| compound | space group | case | functional | E(0/+) - E_VBM [eV] | E_CBM - E(0/+) [eV] |
|---|---|---|---|---|---|
| CuPN2 | I-42d | Mn on Cu's site | HSE | 3.03 | 0.25 |